Crystal  Space group  Method  Result
Cd2 Cs10 O7  P-1  DFT-r2SCAN  unit cell volume (Z = 1) 561.6 Å³
Cu3Au-type Ag3In  -  DFT (LDA)  unit cell volume 68.43 Å³; number of formula units Z 1; volume per atom 17.11 Å³